DFT results

| Formula | Symmetry | Method | Conventional cell volume (Z = 4) [Å³] |
|---|---|---|---|
| BP (boron phosphide) | Fmm2 | DFT (LDA) | 127.2 |